First-principles data

At the LDA level, N1 Zr1 in P6₃/mmc shows a volume of the unit cell (4 atoms) of 47.74 Å³ and a volume per atom of 11.93 Å³.
According to r2SCAN, In5GaAl2N4P4 in Pm has a volume of the unit cell of 294.3 Å³, a number of formula units Z of 1 and a volume per atom of 18.39 Å³.
According to PBEsol, ordered Na₀.₇₅Li₀.₂₅O in Cm has a cell volume V (16 atoms) of 206.4 Å³.
According to r2SCAN, Bi1 Pt2 S1 in P4/nmm has a unit cell volume (Z = 2) of 159.1 Å³.